a hydrogen-like model (on r2SCAN+rVV10's band mass) run on Ag2HgGeTe2Se2 (C2), Ge on Ag's site (remark: a hydrogen-like estimate) finished: DD-RSH-CAM donor transition level below the conduction band minimum = 0.01 eV
the study of a defect in DD-RSH-CAM (with r2SCAN's lattice and size correction) run on InS (Pnnm), substitutional zinc on the indium site finished: DD-RSH-CAM donor transition level below the conduction band minimum = 1.62 eV, DD-RSH-CAM acceptor ionisation energy of the defect, measured from the valence band edge = 0.79 eV, min(ET − EV, EC − ET) for the deepest defect level in DD-RSH-CAM = 0.79 eV
a hydrogen-like model (on r2SCAN's band mass) run on Hg2S3Zn (Cmc2_1), native mercury interstitial (remark: a hydrogen-like estimate) finished: DD-RSH-CAM donor transition level below the conduction band minimum = 0.01 eV, min(ET − EV, EC − ET) for the deepest defect level in DD-RSH-CAM = 0.02 eV
the study of a defect in DD-RSH-CAM (with r2SCAN+rVV10's lattice and size correction) run on ordered Ga0.75Al0.25N (Cmc2_1), substitutional carbon on the nitrogen site finished: DD-RSH-CAM donor transition level below the conduction band minimum = 3.51 eV, DD-RSH-CAM acceptor ionisation energy of the defect, measured from the valence band edge = 1.52 eV, min(ET − EV, EC − ET) for the deepest defect level in DD-RSH-CAM = 1.52 eV
the study of a defect in DD-RSH-CAM (with r2SCAN's lattice and size correction) run on stannite Cu2S4SnZn, interstitial hydrogen finished: DD-RSH-CAM donor transition level below the conduction band minimum = 0.42 eV, DD-RSH-CAM acceptor ionisation energy of the defect, measured from the valence band edge = 1.40 eV, min(ET − EV, EC − ET) for the deepest defect level in DD-RSH-CAM = 0.42 eV, ΔE_form(H_i, q = +1, EF = E_VBM) from DD-RSH-CAM with a H2(g) reservoir = 0.74 eV